DFT results

ThOBr$_{2}$ (space group #194) by hybrid DFT (HSE06) -> computed band gap 4.2 eV
Nb3Te4 (space group Pm-3m), wavelength: 633, thickness: 10 by PBEsol, from the optical spectrum -> plasma energy of the free electrons 4.85 eV
Al (space group Fm-3m), at 12 GPa by DFT (PBEsol) -> phonon-limited resistivity at 300 K 2 μΩ cm; vs measured: Al (fcc, Fm-3m) at ambient pressure: resistivity 2.65 μΩ cm (300 K)
KBeSb (space group #194) by DFT (r2SCAN) -> density 3.39 g/cm³, energy above competing phases 23 meV/atom, cohesive energy 2.76 eV/atom